formula	symmetry	measured	functional	formation energy from the elements [eV/atom]
PrRu2Al10	Cmcm	-	r2SCAN	-0.56
LaRhIr2Ga4	R-3m	-	r2SCAN	-0.70
Rb2SnMg2Te4	C2/m	-	MS1	-0.88
Na2CdGe2S6	Cc	-	HSE06+D3	-0.80
beta-quartz SiO2	-	SiO2 (α-quartz): formation enthalpy = -910.7 kJ/mol (298 K, assessed for consistency with phase equilibria)	r2SCAN	-3.01
Cr1 P1 Sc1	P-62m, No. 189	-	r2SCAN	-0.98
NaTiVN3	Pc	-	r2SCAN	-1.24
Hg1 O6 Sr1 Ti2	P4_2mc, No. 105	-	r2SCANh	-2.79
Ge2 Hf1 Pt7	I4/mmm, No. 139	-	r2SCAN	-0.74
NH4NiPO4·6H2O	Pmn21	-	r2SCAN+U+rVV10	-1.21
Fe3 Sc1	R-3m, No. 166	-	r2SCAN	-0.09
Cs1 F6 Ga3 O6 Se2	P6_3mc, No. 186	-	r2SCAN+rVV10	-2.17